Calculated properties

Co1 Mn2 O6 Ti1 [R3] was studied in r2SCAN+U, where its mean on site force constant (Co) equals 153 N/m, its mean on site force constant (Mn) equals 286 N/m, its mean on site force constant (Ti) equals 326 N/m and its mean on site force constant (O) equals 193 N/m.
scheelite-type NH₄TcO₄ was studied in r2SCAN+rVV10, where its mean on site force constant (N) equals 1062 N/m, its mean on site force constant (H) equals 266 N/m, its mean on site force constant (Tc) equals 1136 N/m and its mean on site force constant (O) equals 278 N/m.
Ni21InB20 [Pm-3m] was studied in r²SCAN, where its mean on site force constant (Ni) equals 159 N/m, its mean on site force constant (In) equals 43 N/m and its mean on site force constant (B) equals 242 N/m.
Within r²SCAN, Er4 Rh7 Sb6 [Im-3m] is found to have a mean on site force constant (Er) of 101 N/m, a mean on site force constant (Rh) of 120 N/m and a mean on site force constant (Sb) of 179 N/m.
Ba2 O10 Ta2 Te1 [Pbca] was studied in r²SCAN, where its mean on site force constant (Ba) equals 80 N/m, its mean on site force constant (Ta) equals 597 N/m, its mean on site force constant (Te) equals 747 N/m and its mean on site force constant (O) equals 233 N/m.
Fe4 Si7 Ta4 [I4/mmm] was studied in r²SCAN, where its mean on site force constant (Ta) equals 206 N/m, its mean on site force constant (Fe) equals 251 N/m and its mean on site force constant (Si) equals 197 N/m.
Ba2 F2 Fe2 O1 Se2 [I4/mmm] was studied in r²SCAN, where its mean on site force constant (Ba) equals 104 N/m, its mean on site force constant (Fe) equals 78 N/m, its mean on site force constant (O) equals 95 N/m, its mean on site force constant (Se) equals 90 N/m and its mean on site force constant (F) equals 65 N/m.
Within r2SCAN+U, Fe1 Mg6 O8 [Fm-3m] is found to have a mean on site force constant (Mg) of 188 N/m, a mean on site force constant (Fe) of 545 N/m and a mean on site force constant (O) of 215 N/m.
Sn2O3 [R-3] was studied in r2SCAN+rVV10, where its mean on site force constant (Sn) equals 303 N/m and its mean on site force constant (O) equals 199 N/m.
Within r²SCAN, wolframite-type gallium tantalate is found to have a mean on site force constant (Ga) of 244 N/m, a mean on site force constant (Ta) of 531 N/m and a mean on site force constant (O) of 248 N/m.
lutetium oxybromide (LuOBr) [P4/nmm] was studied in r2SCAN+rVV10, where its mean on site force constant (Lu) equals 231 N/m, its mean on site force constant (O) equals 230 N/m and its mean on site force constant (Br) equals 53 N/m.
Within r²SCAN, B2 K2 O6 Zr1 [R-3m] is found to have a mean on site force constant (K) of 51 N/m, a mean on site force constant (Zr) of 388 N/m, a mean on site force constant (B) of 604 N/m and a mean on site force constant (O) of 313 N/m.
Within r²SCAN, herbertsmithite (Cu₃Zn(OH)₆Cl₂) is found to have a mean on site force constant (Cu) of 204 N/m, a mean on site force constant (Zn) of 140 N/m, a mean on site force constant (O) of 392 N/m, a mean on site force constant (H) of 254 N/m and a mean on site force constant (Cl) of 52 N/m.
Within r²SCAN, LiScS2 [R-3m] is found to have a mean on site force constant (Li) of 21 N/m, a mean on site force constant (Sc) of 141 N/m and a mean on site force constant (S) of 113 N/m.
SrMgNi(PO4)2 [P-1] was studied in r2SCAN+U, where its mean on site force constant (Sr) equals 106 N/m, its mean on site force constant (Mg) equals 161 N/m, its mean on site force constant (Ni) equals 213 N/m, its mean on site force constant (P) equals 1009 N/m and its mean on site force constant (O) equals 339 N/m.
Within r2SCAN+U+rVV10, manganese(II) fluorosulfate (MnS₂O₆F₂) [P-3] is found to have a mean on site force constant (Mn) of 146 N/m, a mean on site force constant (S) of 1315 N/m, a mean on site force constant (O) of 408 N/m and a mean on site force constant (F) of 224 N/m.
Within r²SCAN, pyrochlore indium disilicate is found to have a mean on site force constant (In) of 272 N/m, a mean on site force constant (Si) of 440 N/m and a mean on site force constant (O) of 294 N/m.
Au2 Sr1 [Imma] was studied in r²SCAN, where its mean on site force constant (Sr) equals 58 N/m and its mean on site force constant (Au) equals 71 N/m.
Within r2SCAN+rVV10, Al4 Cd1 S1 Sb4 [R3m] is found to have a mean on site force constant (Cd) of 71 N/m, a mean on site force constant (Al) of 144 N/m, a mean on site force constant (Sb) of 151 N/m and a mean on site force constant (S) of 114 N/m.
In1 S4 Sb1 [P2/m] was studied in r2SCAN+rVV10, where its mean on site force constant (In) equals 136 N/m, its mean on site force constant (Sb) equals 214 N/m and its mean on site force constant (S) equals 120 N/m.
Within r²SCAN, stannite-type copper zinc silicon selenide is found to have a mean on site force constant (Cu) of 69 N/m, a mean on site force constant (Zn) of 87 N/m, a mean on site force constant (Si) of 216 N/m and a mean on site force constant (Se) of 150 N/m.
matlockite-type lanthanum oxychloride was studied in r²SCAN, where its mean on site force constant (La) equals 186 N/m, its mean on site force constant (O) equals 141 N/m and its mean on site force constant (Cl) equals 54 N/m.
Within r2SCAN+U+rVV10, Tl2Mn3Cl8 [C2/m] is found to have a mean on site force constant (Tl) of 29 N/m, a mean on site force constant (Mn) of 86 N/m and a mean on site force constant (Cl) of 59 N/m.
Within r2SCAN+U, Ba1 Mn2 O9 P2 [C2] is found to have a mean on site force constant (Ba) of 81 N/m, a mean on site force constant (Mn) of 303 N/m, a mean on site force constant (P) of 978 N/m and a mean on site force constant (O) of 320 N/m.